First-principles data

At the r²SCAN level, trigonal Sc2O2S [P-3m1] shows an electron DOS effective mass of 1.3 mₑ, a conduction-band effective DOS at 300 K of 3.8e+19 cm^-3, a CB1–CB2 separation of 1.32 eV, a hole mass of 0.83 mₑ, a hole DOS effective mass of 2.7 mₑ and a hole effective density of states (Nv) at 300 K of 1.1e+20 cm^-3.
At the r2SCAN+U level, monoclinic CaFe3Si4O12 [C2] shows a Neel temperature of 23 K, a MFA critical temperature Tc of 46 K, an asymptotic Curie temperature of 34 K, a width of the magnon spectrum of 11 meV, a maximum spin-wave velocity of 0.70 km/s and a lowest magnon velocity of 0.43 km/s.
At the HSE06 level, orthorhombic Ag2PS3 [P2_12_12_1] shows a formation energy from the elements of -0.28 eV/atom.
According to r2SCAN+rVV10, monoclinic BaZn3O4 [P2_1/m] has a volumetric mass density of 5.40 g cm⁻³, a decomposition energy (negative if stable) of 84 meV/atom and a cohesive energy (E_coh) of 4.24 eV/atom.
According to r2SCAN+U and PBEsol+U, monoclinic Sr6Co3FeO12 [C2] has a frequency ω of the strongest infrared-active mode of 265 cm^-1, an infrared intensity IIR of the strongest IR-active phonon of 2270 km/mol, a total integrated IR intensity of 14368 km/mol and an ωLO,max of 638 cm^-1.
According to r2SCAN+U+rVV10, monoclinic (NH4)2Mn3(P2O7)2·2H2O [P2_1/c] has a minimum H–O interatomic distance of 0.98 Å, a minimum N–H interatomic distance of 1.02 Å, a minimum P–O interatomic distance of 1.51 Å and a minimum Mn–O interatomic distance of 2.10 Å.
According to r2SCAN+rVV10, triclinic MoPNSe3 [P-1] has a total magnetic moment per atom of 0.00 μB/atom.
According to r²SCAN, orthorhombic Ca2Ir4PtB4 [Fmmm] has an ε2^inter(3 eV) of 11 and an ε2^inter(5 eV) of 8.1.
According to r²SCAN, orthorhombic SrNbO3 has a L* (CIELAB colour) of 62, a CIE 1976 a* coordinate of 48, a CIELAB yellow-blue coordinate b* of 73 and a C* (CIELAB color) of 88.
According to r²SCAN, orthorhombic Au4Sn5Bi [Immm] has a total magnetic moment per atom of 0.00 μB/atom.
At the r²SCAN level, phenakite (Be2SiO4) shows a static dielectric constant ε0 of 5.9. As measured, it has a static permittivity of 6.21 (phenacite, single crystal, at 1 MHz, average over directions, two-terminal with edge corrections).
At the r2SCAN+U level, Ba7Cr(BO3)6 [P-1] shows a hole effective density of states (Nv) at 300 K of 8.2e+20 cm^-3, a ΔE to next VB (same spin) of 0.00 eV and an absolute VBM↑–VBM↓ separation of 0.03 eV.
According to r²SCAN, hexagonal YAgIn [P-6m2] has a magnitude of e²qQ/h at the In site of 289 MHz and a highest zero-field quadrupole resonance frequency of the In nuclei of 48.1 MHz.
At the r2SCAN+rVV10 level, monoclinic Ca2Pt2Si [C2/c] shows a formation energy from the elements of -1.06 eV/atom.
At the r²SCAN level, a (101) slab of orthorhombic Zr2CuGeSi3 [Cmcm] shows an E_vac − EF of 4.17 eV.
At the r²SCAN level, orthorhombic Y3O2(SeO3)2Cl [Pnma] shows an electron effective mass along b of 1.4 mₑ, a c-axis electron effective mass of 5.5 mₑ and an effective electron mass in the a direction of 8.1 mₑ.
According to PBEsol, Fe7V6 [R-3m] (remark: doubtful) has a total magnetic moment per atom of 0.29 μB/atom.
At the TASK level, AuAlSnSe4 [I-4] shows a me* of 0.20 mₑ.
According to r2SCAN with HSE06 band edges, Cl on O's site in BiO2 [C2/c] (site 8f at 0.18 0.44 0.66, in equilibrium with the phases into which the crystal would decompose) (remark: further charges may be stable) has a defect formation energy with EF halfway between the VBM and CBM of 1.77 eV.
At the r2SCAN shifted to the HSE06 gap + SOC level, monoclinic BiIn3S6 [P2_1/m] shows a calculated energy difference ΔE (absorption onset minus band gap) of 0.06 eV, a photon energy at which the direct absorption coefficient reaches 10 μm⁻¹ of 2.51 eV, an absorption coefficient at 589 nm from direct transitions of 1.6 per μm and an ideal PCE at 0.5 μm absorber thickness (direct transitions only) of 19.9 %.
According to r²SCAN, monoclinic Gd2ZnGa3 [Cm] has a calculated bandgap energy of 0.00 eV.
At the r²SCAN level, CuAu2Al2 [Pmmn] shows a C_abs/V of a small sphere in water (400–700 nm) of 27 μm²/μm³ and a C_abs/V of a small sphere in water (700–1350 nm) of 2.1 μm²/μm³.
At the r²SCAN level, TaNbCo6 [P4/mmm] (2 + 2 superlattice) shows a formation energy from the elements of -0.04 eV/atom.
At the r²SCAN level, tetragonal Pd6ZnSb [P4/mmm] shows a closest Pd–Pd contact distance of 2.74 Å, a minimum Pd–Zn interatomic distance of 2.74 Å and a minimum Pd–Sb interatomic distance of 2.81 Å.